Calculated properties

compound; symmetry; theory; calculated band gap [eV]
Tilden's reagent; P21/c, monoclinic; r²SCAN+rVV10; 1.83
Ni2(SeO3)(SeO4); Cm, monoclinic; HSE06; 4.92